{"formula": "monoclinic Co2Mn3Ni7", "sg": "P2/m", "xc": "MACE-MPA-0 (machine-learned potential)", "unit cell volume [Å³]": 137.2, "number of formula units Z": 1, "volume per atom [Å³]": 11.43}
{"formula": "tetragonal Pd7W", "sg": "I4/mmm", "xc": "r2SCAN", "unit cell volume [Å³]": 238.4, "number of formula units Z": 2}